Q: What does DFT-r2SCAN give for Ta on Hf's site next to Y on Hf's site in monoclinic HfO2 [P21/c]?
A: The binding energy (energy released on pairing) for Ta_Hf^{+1} + Y_Hf^{-1} -> (Ta_Hf–Y_Hf)^{0} is 0.30 eV, the binding energy (energy released on pairing) for Ta_Hf^{0} + Y_Hf^{-1} -> (Ta_Hf–Y_Hf)^{-1} is 0.09 eV and the binding energy (energy released on pairing) for Ta_Hf^{-1} + Y_Hf^{-1} -> (Ta_Hf–Y_Hf)^{-2} is -0.11 eV.